r²SCAN gives ordered BaMg₀.₅Zn₁.₅Pt₂ (#115) a Fermi-level density of states of 0.33 per eV per atom. r²SCAN gives Ti₄RuRh₃ (#123) a Fermi-level density of states of 0.94 per eV per atom. r²SCAN predicts that Zr₆AgBi (#69) has a Fermi-level density of states of 0.98 per eV per atom. r2SCAN+rVV10 predicts that InSnSe (#164) has a Fermi-level density of states of 0.066 per eV per atom. r²SCAN predicts that Gd₁₆Ir₄In₄O (#216) has a Fermi-level density of states of 0.62 per eV per atom. r²SCAN gives FePdSb₆ (#12) a Fermi-level density of states of 0.003 per eV per atom. r²SCAN predicts that Zr3RhPt2Zn3 (P-62m) has a Fermi-level density of states of 0.62 per eV per atom. r²SCAN gives MgRh₂Ga₄ (#136) a Fermi-level density of states of 0.33 per eV per atom.